{"compound": "3R-Ta2CS2", "method": "vdW-DF-cx", "conventional cell volume (hexagonal axes) [Å³]": 235.2, "number of formula units Z": 3}
{"compound": "MnAg7", "space_group": "I4/mmm", "method": "SevenNet-0 (machine-learned potential)", "remark": "doubtful", "conventional cell volume [Å³]": 283.5, "number of atoms in the cell": 16}
{"compound": "CuPt-ordered Ga2SbAs", "space_group": "R3m", "method": "PBEsol", "conventional cell volume (hexagonal axes, 12 atoms) [Å³]": 307.1}
{"compound": "AlP", "space_group": "I4mm", "method": "PET-OMAD-S (machine-learned potential)", "conventional cell volume (4 atoms) [Å³]": 69.62}
{"compound": "MoCo3", "space_group": "P-6m2", "method": "rVV10", "conventional cell volume (Z = 1) [Å³]": 49.71, "volume per atom [Å³]": 12.43}
{"compound": "LiC", "space_group": "Immm", "method": "PET-MAD-S 1.6 (machine-learned potential)", "conventional cell volume [Å³]": 94.04, "number of atoms in the cell": 8}
{"compound": "FeI3O9", "space_group": "P63", "method": "PET-OMat-S (machine-learned potential)", "remark": "not the ground state", "conventional cell volume (26 atoms) [Å³]": 407.3, "volume per atom [Å³]": 15.67}
{"compound": "α-Ti", "space_group": "P63/mmc", "method": "revTPSS", "conventional cell volume [Å³]": 33.50, "number of atoms in the cell": 2}